First-principles data

Task: estimate the r²SCAN result for rock salt hafnium carbide (space group Fm-3m, no. 225).
Answer: cell volume V 99.50 Å³, number of atoms in the cell 8 and volume per atom 12.44 Å³

Task: estimate the r²SCAN result for MoIn2TeO8 (space group Cmmm, no. 65).
Answer: cell volume (Z = 2) 296.9 Å³

Q: What does PBEsol give for Al2GaIn2P5 (space group I-4m2, no. 119)?
A: The cell volume is 444.7 Å³ and the number of formula units Z is 2.

Task: estimate the PBE result for wurtzite AlN (space group P63mc).
Answer: cell volume 42.68 Å³ and number of formula units Z 2

Task: estimate the PBEsol result for TaTi (space group Pm-3m, no. 221).
Answer: cell volume 33.75 Å³ and number of atoms in the cell 2

Q: What does PET-OMat-S (machine-learned potential) give for Cu2Sr3Ba (space group C2/m, no. 12)?
A: The conventional cell volume (24 atoms) is 939.5 Å³ and the volume per atom is 39.15 Å³.

Q: What does r²SCAN give for chalcopyrite silver gallium selenide?
A: The unit cell volume is 398.0 Å³ and the number of formula units Z is 4.

Q: What does rSCAN give for Zr6InGa (space group Pm-3)?
A: The volume of the unit cell (8 atoms) is 172.8 Å³.